hexagonal HfIrAl (P-62m, hexagonal) / r²SCAN / colour CIELAB (L*): 76 / colour CIELAB (a*): -4 / colour CIELAB (b*): -1 / colour CIELAB (C*): 4
tetragonal Pd₂RhSn (P4/mmm, tetragonal) / r²SCAN / permittivity at 633 nm (ε1): -3.2 / permittivity at 633 nm (ε2): 27
LaY4Bi5 (Immm) / r2SCAN+rVV10 / absorption of a small sphere in water (400 to 700 nm): 11 μm²/μm³ / absorption of a small sphere in water (700 to 1350 nm): 4.2 μm²/μm³
trigonal Ga₂AlAs₃ (P-3m1, trigonal) / PET-MAD-S 1.6 (machine-learned potential) (remark: without LO-TO splitting) / highest zone-center phonon frequency: 232 cm-1
FeGaAl (I4mm) / PBEsol+DMFT / largest lasting moment of a d shell in the paramagnet: 0.209 μB / largest instantaneous moment of a d shell: 1.667 μB / mass enhancement of the quasiparticles: 1.492
BaSrMg2 (P4/mmm) / r²SCAN / field gradient Vzz (Ba): -1.76 ×10²¹ V/m² / field gradient's asymmetry (Ba): 0.00 / quadrupole coupling size (Ba): 10.0 MHz / highest NQR line (Ba): 5.02 MHz / field gradient Vzz (Sr): 1.08 ×10²¹ V/m² / field gradient's asymmetry (Sr): 0.00
orthorhombic Ba₃AlHO₄ (Pnma, orthorhombic) / r²SCAN / electron mass (along a): 1.9 m_e / electron mass (along c): 2.1 m_e / electron mass (along b): 2.3 m_e
wurtzite AlN (P6₃mc, hexagonal), beryllium replacing aluminum adjacent to zirconium replacing aluminum (Be_Al–Zr_Al) / HSE (remark: at or just beyond a band edge in HSE06) / transition level above valence band (-1/-2): 5.89 eV / transition level below conduction band (-1/-2): -0.29 eV
amorphous Ga₁₉Te₈₁ / r²SCAN (remark: a learned potential made the glass) / static dielectric constant: 28.718
tetragonal ordered Cd₀.₅Zn₀.₅S(1 1 2) slab (P-4m2, tetragonal), top layer S, then CdZn, from the bulk band edges / HSE / surface electron affinity: 4.1 eV
Ca3Mg2Ag7 (R-3m) / r²SCAN / resistivity times mean free path along worst axis: 16.2 ×10⁻¹⁶ Ω m²
InGa3As4 (P-43m) / HSE / theoretical least direct gap: 1.00 eV / theoretical band gap with spin-orbit coupling: 0.87 eV; vs measured: In0.25Ga0.75As (alloy, F-43m): band gap 1.18 eV (film, strained on GaAs, optical measurement)
orthorhombic AuAsTe (Pca2₁, orthorhombic) / r2SCAN with spin–orbit coupling (remark: The undoped crystal's own electrons and holes change the coefficient by 10 μV/K or more up to 10¹⁸ per cm³ at 600 K and up to 10¹⁹ at 900 K, and the second set's often at heavier doping and lower temperature too. Those values, of which some even have their sign reversed, hang on the gap, and on giving electrons and holes the same relaxation time. r2SCAN usually makes a gap too narrow. HSE06 gives these bands a gap of 0.72 eV) / undoped conductivity over relaxation time (300 K): 0.00016 ×10¹⁸ per Ω m s / undoped conductivity over relaxation time (600 K): 0.068 ×10¹⁸ per Ω m s / undoped conductivity over relaxation time (900 K): 0.65 ×10¹⁸ per Ω m s
hexagonal Sc₃Rh₂PdGa₃ (P-62m, hexagonal) / r²SCAN / quadrupole coupling size (Ga): 16.7 MHz / highest NQR line (Ga): 8.51 MHz
natalyite (NaVSi₂O₆), at T = 600 K / r2SCAN+U / lattice thermal conductivity within one 100 nm grain (a): 3.1 W/(m K) / lattice thermal conductivity within one 100 nm grain (b): 2.9 W/(m K) / lattice thermal conductivity within one 100 nm grain (c): 5.2 W/(m K)
hexagonal MoRuGe (P-6m2, hexagonal) / r²SCAN / formation energy: -0.1 eV/atom
tetragonal SmAu₄Al₆ (I4/mmm, tetragonal) / r²SCAN / formation energy: -0.6 eV/atom
F-43m GaP(111)B on P63mc ZnS(0001)A [4H polytype] / r2SCAN+rVV10 with HSE06 band edges / valence offset (film less substrate): 0.73 eV / conduction offset (film less substrate): -0.50 eV; vs measured: the interface of ZnS with GaP: valence band offset 0.83 eV (GaP's edge is the higher)
tetragonal BaNi₂In₂ (P4/nmm, tetragonal) / r²SCAN / nearest neighbours (Ni–In): 2.61 Å / nearest neighbours (Ba–Ni): 3.37 Å
monoclinic TlTiSbO₄ (P2₁/m, monoclinic) / r2SCAN+rVV10 / energy above hull: 84 meV/atom / cohesive energy: 5.13 eV/atom / density: 5.94 g/cm³ / formation energy with spin-orbit coupling: -2.036 eV/atom
tetragonal Li₂CaZrF₈ (I-4, tetragonal), ion: Mn2+ / r2SCAN+U, scaled to measurement / energy of Mn²⁺'s emission from r2SCAN+U: 2.50 eV
rhombohedral KB₂AsO₆ (R-3, rhombohedral) / r2SCAN+D3(BJ) / mean electron effective mass: 1.01 m_e
tetragonal B₇NP₆ (I-4m2, tetragonal) / SevenNet-0 (machine-learned potential) / volume: 11 Å³/atom
anti-Ruddlesden-Popper Ca₄Sb₂O (I4/mmm, tetragonal) / r2SCAN+rVV10 / shear modulus: 38.0 GPa / Young's modulus: 92.7 GPa / Poisson ratio: 0.22 / density: 3.95 g/cm³ / hydrostatic bulk modulus: 55.2 GPa / universal anisotropy index: 0.14